Simulation summary

orthorhombic ordered TiTa$_{0.5}$Nb$_{0.5}$ (Pmm2), superlattice with 1/1 periodicity / TASK / density of states within about 0.4 eV of the Fermi level 1.246 states/eV per atom
hexagonal ScTe (10$\bar{1}$0) deposited on FeB-type ZrGe (001) / r2SCAN+rVV10 / work of separation 0.895 J/m² / shortest distance across 2.74 Å / contact potential -0.176 eV
orthorhombic CaGe (Cmcm) / r2SCAN / formation energy -0.74 eV/atom
orthorhombic Ti$_3$Si (Pnma) / r2SCAN / formation energy -0.46 eV/atom
orthorhombic PaS$_2$I (Pmmn) / r2SCAN+rVV10 shifted to the HSE06 gap / refractive index at 589 nm (along a) 3.28 / refractive index at 589 nm (along b) 3.27 / refractive index at 589 nm (along c) 3.85
Ba2Rh4BiSb3 (P-4m2) / r2SCAN / quadrupole coupling size (Bi) 509 MHz / highest NQR line (Bi) 84.8 MHz
cubic SrMgCu$_4$ (F$\bar{4}$3m) / r2SCAN / density 6.13 g/cm³ / energy above competing phases 89 meV/atom / cohesive energy 3.19 eV/atom / states at Fermi level 0.68 per eV per atom
rhombohedral HgGa$_4$As$_4$Se (R3m), Ga/Hg site exchange, charge: 0 / r2SCAN+rVV10 / energy to exchange two nearby atoms 0.19 eV
hexagonal gallium monosulfide (P$\bar{6}$m2) / r2SCAN / powder d 13.5 pm/V / largest d with pump and harmonic polarised alike 19.5 pm/V / Miller ratio 0.114 pm/V
orthorhombic Sr$_7$Cu$_{16}$ZnO$_{24}$ (Pmm2) / r2SCAN+U / density 5.56 g/cm³
β-lithium nitridoborate / r2SCAN / electronic permittivity 3.54 / ionic permittivity 6.09 / refractive index 1.88 / birefringence 0.149 / reflectance below the gap 0.094 / electronic polarisability 6.09 Å³ per formula unit
LaTbNBr3 (C2/m) / r2SCAN+rVV10 / electron mass (along b) 1.1 m_e / electron mass (at 9° from a) 1.4 m_e / electron mass (at 9° from the normal to the ab plane) 4.9 m_e